{"compound": "FrCuMgSe2", "space_group": "#67", "method": "r2SCAN+rVV10", "energy above hull [meV/atom]": 1, "density [g/cm³]": 5.39, "formation energy with spin-orbit coupling [eV/atom]": -1.084}
{"compound": "GaAs0.3125P0.6875/In0.0625Ga0.9375P on GaP(001)", "method": "HSE06 + SOC", "electron barrier from the first layer into the second [eV]": -0.007, "hole barrier from the first layer into the second [eV]": 0.230, "calculated first layer's gap [eV]": 1.939, "calculated second layer's gap [eV]": 2.161}
{"compound": "Re2SCl12", "space_group": "#11", "method": "r2SCAN+rVV10", "net moment [μB per atom]": 0.00}
{"compound": "Pd2AlSn3", "space_group": "#224", "method": "r2SCAN", "remark": "doubtful", "density of states within about 0.4 eV of the Fermi level [states/eV per atom]": 0.366, "energy of mixing from PdAl2 and PdSn2 in the Fm-3m structure [meV/atom]": 32.38}
{"compound": "TaPt6Al", "space_group": "#123", "method": "r2SCAN", "interband ε2 (0.5 eV)": 15, "interband ε2 (0.75 eV)": 27, "interband ε2 (1 eV)": 30, "interband ε2 (1.25 eV)": 29, "interband ε2 (1.5 eV)": 30, "interband ε2 (2 eV)": 32}
{"compound": "SnTe", "space_group": "#194", "method": "r2SCAN+rVV10", "states at the Fermi level per eV per atom of its element (Sn 5s)": 0.028, "states at the Fermi level per eV per atom of its element (Sn 5p)": 0.18, "states at the Fermi level per eV per atom of its element (Te 5s)": 0.025, "states at the Fermi level per eV per atom of its element (Te 5p)": 0.061}
{"compound": "Ba5Al5Ge", "space_group": "#187", "method": "r2SCAN", "interband ε2 (3 eV)": 15, "interband ε2 (5 eV)": 4.1}
{"compound": "BaAsO3", "space_group": "#160", "method": "vdW-DF3-opt1", "volume [Å³ per atom]": 17.5}
{"compound": "Ti4ZnGa3", "space_group": "#69", "system": "(111) face, terminated by half a plane of Zn, with Ti beneath", "method": "r2SCAN", "outer atoms move out from slab middle (Zn) [Å]": -0.14}
{"compound": "La4Co3C5", "space_group": "#12", "method": "r2SCAN", "mean Bader basin volume (La) [Å³]": 22.2, "mean Bader basin volume (Co) [Å³]": 16.5, "mean Bader basin volume (C) [Å³]": 13.1}
{"compound": "CdCu2ZnO4", "space_group": "#111", "method": "MACE-MPA-0 (machine-learned potential)", "remark": "doubtful: the cell and its end members may not have kept one structure", "energy of mixing from Cd3ZnO4 and Cu3ZnO4 in the P-43m structure [meV/atom]": 18.17}
{"compound": "EuCd2", "space_group": "Imma", "method": "r2SCAN", "net moment [μB per atom]": 2.35}